| Crystal | Space group | Method | Result |
|---|---|---|---|
| Ni₇Zr₃P₄ | C2/m, monoclinic | DFT-r2SCAN | zirconium 4d occupation number per atom 3.2; DOS-weighted average of E − EF over occupied Zr 4d states -3.31 eV; nickel 3d occupation number per atom 8.8; DOS-weighted average of E − EF over occupied Ni 3d states -2.43 eV; phosphorus 3p occupation number per atom 3.9; DOS-weighted average of E − EF over occupied P 3p states -5.32 eV |
| zinc diselenite | Pbcn, orthorhombic | DFT-r2SCAN | Pugh's ductility index (B/G) 2.25; P-wave velocity VP 4.87 km s⁻¹; shear-wave speed cs 2.57 km s⁻¹; mean sound speed 2.87 km s⁻¹; TD 360 K; minimum phonon thermal conductivity 0.99 W/(m·K) |